Calculations on Al<sub>2</sub>Br<sub>4</sub>Cl<sub>2</sub>F<sub>4</sub>H<sub>14</sub>Mg<sub>2</sub>O<sub>14</sub>Zn<sub>5</sub> (space group P1, No. 1) with r2SCAN+rVV10 with independent particles and HSE06's gap, at 589 nm yield a birefringence at 589 nm, if that lies below the direct gap of 0.589.